DFT results

According to r2SCAN with HSE06 band edges, an antimony vacancy (VSb) in clinocervantite (SbO2) (at (0, 0.21, 0.25) on a 4e lattice site) has a no. of unpaired e⁻ (charge -2) of 1 and a no. of unpaired e⁻ (charge -3) of 0.00.
According to r2SCAN shifted to the HSE06 gap, CdScIO6 in P-31c has an absorption threshold for vertical transitions at α = 1 μm⁻¹ of 4.22 eV, a calculated absorption threshold measured from the band-gap energy of 0.56 eV, an absorption threshold for vertical transitions at α = 10 μm⁻¹ of 4.98 eV, an α_dir(589 nm) of 0.00 per μm and a η_max of an ideal 0.5 μm thick solar cell (direct transitions only) of 0.0 %.
At the r2SCAN+rVV10 level, a LaSF(001)/Lu2O3(110) stack shows a work of interfacial separation of 0.88 J/m2, a shortest film–substrate distance of 2.13 angstrom and an interface dipole potential of 1.76 eV.
At the r²SCAN level, Th2Cu in I4/mcm shows a 6d-projected electron count per Th site in the occupied bands of 3.0, a normalized first moment of the occupied Th 6d projected density of states about E_F of -1.56 eV, a 5f-projected electron count per Th site in the occupied bands of 0.4, a normalized first moment of the occupied Th 5f projected density of states about E_F of -1.05 eV, a 3d-projected electron count per Cu site in the occupied bands of 9.6 and a normalized first moment of the occupied Cu 3d projected density of states about E_F of -3.43 eV.